TaSnS₃Se in P3m1 | DFT-PBE | DOS near E_F (about ±0.2 eV): 0.350 states/eV per atom
YVAl₆ in I4mm | DFT-PBEsol | DOS near E_F (about ±0.2 eV): 0.432 states/eV per atom | G_VRH: 75.71 GPa | modulus of elasticity (Hill average): 180.3 GPa | C11: 187.7 GPa | C12: 60.89 GPa | C13: 48.48 GPa
Hf₂VCN₂ in P3m1 | DFT-PBEsol | DOS near E_F (about ±0.2 eV): 0.384 states/eV per atom | G_VRH: 178.7 GPa | modulus of elasticity (Hill average): 438.9 GPa | C11: 492.2 GPa | C12: 131.5 GPa | C13: 176.3 GPa
Ta₂WCN₂ in Amm2, under biaxial strain of +1.6% in the (100) plane | DFT-PBEsol | DOS near E_F (about ±0.2 eV): 0.063 states/eV per atom | ΔE vs. the undeformed cell: 13.65 meV/atom | mean in-plane stress (negative in compression): 12.70 GPa
TiPtSi₂ in Pmc2₁, (010)-oriented surface, 4.7 Å thin film | DFT (LDA) | DOS near E_F (about ±0.2 eV): 0.830 states/eV per atom
fcc Ir in Fm-3m, (001) surface, 15.3 Å film | DFT-PBEsol | DOS near E_F (about ±0.2 eV): 1.052 states/eV per atom
TaWN₂ in P6̄m2 | DFT-PBE | DOS near E_F (about ±0.2 eV): 0.406 states/eV per atom | average v_F: 5.564 10⁵ m/s
epsilon-titanium dihydride in I4/mmm | TPSS | DOS near E_F (about ±0.2 eV): 0.375 states/eV per atom | average v_F: 2.492 10⁵ m/s